We ran r²SCAN+SOC on holes in Bi2 In2 Se5 (space group P-3m1) (remark: The undoped crystal's own electrons and holes change the coefficient by 10 μV/K or more up to 10²⁰ per cm³ at 300 K, up to 10²¹ at 600 K and up to 10²¹ at 900 K, and the second set's often at heavier doping and lower temperature too. Those values, of which some even have their sign reversed, hang on the overlap, and on giving electrons and holes the same relaxation time. r2SCAN can close a real gap. HSE06 gives these bands no gap) and found that its thermopower at 900 K for a doping level of 1e+19 cm⁻³ is -3 uV/K and its thermopower at 900 K for a doping level of 1e+21 cm⁻³ is 22 uV/K.
When As3 Hf2 Sn1 (space group P-4m2) is calculated with r2SCAN meta-GGA, the c-axis resistivity scaling figure of merit (ρ_0λ) is 40.76 10⁻¹⁶ Ω m².
We ran HISS on D022 VPd3 (space group I4/mmm) (+2% biaxial strain in the (001) plane, other dimensions held) and found that its net spin moment is 0.68 μ_B/atom.
We ran r2SCAN meta-GGA on BGO (bismuth germanate) (remark: signs depend on the cell's orientation) and found that its d14 (SHG) is 1.87 pm/V.